DFT results

CdSnO2 (P4mm) was studied in rev-vdW-DF2, where its cell volume V equals 69.64 Å³, its number of formula units Z equals 1 and its volume per atom equals 17.41 Å³.

NiCu4 (I4/m) was studied in WC, where its cell volume V (10 atoms) equals 110.6 Å³.

Within r²SCAN+rVV10, MgCuAs (P4/nmm) is found to have a cell volume V (6 atoms) of 97.32 Å³.

Within DFT-PBEsol, Nb4InC2Te (P-6m2) is found to have a cell volume V of 124.8 Å³, a number of atoms in the cell of 8 and a volume per atom of 15.60 Å³.

K3NaCrCl6 (R-3m) was studied in PET-OMat-S (machine-learned potential), where its cell volume V (hexagonal axes, 33 atoms) equals 992.2 Å³ and its volume per atom equals 30.07 Å³.

Al5PAs2Sb2 (Imm2) was studied in DFT-PBEsol, where its cell volume V equals 492.8 Å³ and its number of formula units Z equals 2.

B2 AlPt (Pm-3m) was studied in SevenNet-l3i5 (machine-learned potential), where its cell volume V equals 29.53 Å³ and its number of formula units Z equals 1.

Pd3Cu (I4/mmm) was studied in DFT (LDA), where its cell volume V (Z = 2) equals 107.8 Å³ and its volume per atom equals 13.47 Å³.

Within r²SCAN+rVV10, Bi2IrVTe6 (P2_1/c) is found to have a cell volume V of 1155 Å³, a number of atoms in the cell of 40 and a volume per atom of 28.88 Å³.

ThRhH6 (R-3m) was studied in DFT-r2SCAN, where its cell volume V (hexagonal axes, 24 atoms) equals 208.1 Å³.

Within DFT-r2SCAN, MnCo5Be2 (R-3m) is found to have a cell volume V (hexagonal axes, 24 atoms) of 242.9 Å³.

CaB6 (Pm-3m) was studied in PBE0, where its cell volume V (7 atoms) equals 70.70 Å³.

VO2F (P2_1) was studied in DFT-r2SCAN, where its cell volume V (8 atoms) equals 101.8 Å³.

NiFe (Pm-3m) was studied in DFT-r2SCAN, where its cell volume V equals 22.90 Å³ and its number of atoms in the cell equals 2.

Within DFT-r2SCAN, BiZr2O2 (I4/mmm) is found to have a cell volume V of 162.8 Å³, a number of formula units Z of 2 and a volume per atom of 16.28 Å³.

C15 NdIr2 was studied in PBE0, where its cell volume V equals 443.0 Å³, its number of atoms in the cell equals 24 and its volume per atom equals 18.46 Å³.

NbCoSi (Pnma) was studied in DFT-PBEsol, where its cell volume V equals 156.4 Å³, its number of formula units Z equals 4 and its volume per atom equals 13.03 Å³.

Hf4ZrSe10 (C2/m) was studied in r²SCAN+D3(BJ), where its cell volume V equals 758.4 Å³, its number of formula units Z equals 2 and its volume per atom equals 25.28 Å³.

Y3S4 (C2/m) was studied in r²SCAN+rVV10, where its cell volume V (Z = 8) equals 1323 Å³ and its volume per atom equals 23.62 Å³.

Hf3Zr2C4N (R3m) was studied in DFT-r2SCAN, where its cell volume V (hexagonal axes, Z = 3) equals 376.7 Å³ and its volume per atom equals 12.56 Å³.

BaMgSi (P4/nmm) was studied in DFT-r2SCAN, where its cell volume V equals 170.2 Å³ and its number of atoms in the cell equals 6.

Within DFT-r2SCAN, Cu2PtSi (I4/mcm) is found to have a cell volume V (16 atoms) of 204.3 Å³ and a volume per atom of 12.77 Å³.

Within DFT (LDA), Zr3S2Se2Te2 (P3m1) is found to have a cell volume V of 217.7 Å³, a number of atoms in the cell of 9 and a volume per atom of 24.19 Å³.

Mn3ZnO4 (P-43m) was studied in DFT-r2SCAN (remark: not the ground state), where its cell volume V equals 104.2 Å³ and its number of formula units Z equals 1.